Computed values

PBE run on Ga₁₆Co₃Lu₄ [P4/mmm, No. 123] finished: unit-cell volume (23 atoms) = 393.5 Å³
HSE06 run on Al₃CaLiN₄ [I4₁/a, No. 88] finished: volume of the unit cell (Z = 16) = 1590 Å³
r2SCAN run on BaSiF6 [R-3m] finished: unit cell volume (hexagonal axes) = 313.3 Å³, number of formula units Z = 3, volume per atom = 13.05 Å³
r2SCAN run on Ir₂Mn [C2/m, No. 12] finished: volume of the conventional unit cell (12 atoms) = 168.0 Å³
r2SCAN run on CaLa2BiO6 [R3] finished: volume of the conventional unit cell (hexagonal axes, 30 atoms) = 480.6 Å³, volume per atom = 16.02 Å³
PET-MAD-S 1.6 (machine-learned potential) run on LaRh4In6 [I-42m] finished: unit cell volume = 475.8 Å³, number of atoms in the cell = 22
PBEsol run on AlY₃N₄ [Pm, No. 6] finished: unit cell volume (8 atoms) = 122.9 Å³, volume per atom = 15.36 Å³
PW91 run on vacancy-ordered double perovskite Cs2WCl6 [Fm-3m] finished: cell volume (36 atoms) = 1172 Å³